Simulation summary

crystal; space group; functional; result
SrIrSi3; I4mm; DFT-r2SCAN; resistivity–mean free path product along the worst axis 19.6 ×10⁻¹⁶ Ω m²
MgBeTe2; Pmc21, no. 26; r2SCAN+rVV10; "crystal density 4.34 g/cm³; energy relative to competing phases 55 meV atom⁻¹; E_coh 3.37 eV/atom"
Y2CoNi2; Immm, no. 71; DFT-r2SCAN; "electric field gradient V_zz at Y -5.64 ×10²¹ V/m²; η_Q(Y) 0.84; electric field gradient V_zz at Co -1.10 ×10²¹ V/m²; η_Q(Co) 0.19; unsigned quadrupole coupling constant (QCC) of Co 11.2 MHz; highest nuclear quadrupole resonance frequency of cobalt 2.38 MHz"
BeZnGe2As4; I-4, no. 82; TASK; calculated TASK band gap indirectness (E_dir − E_g) 0.33 eV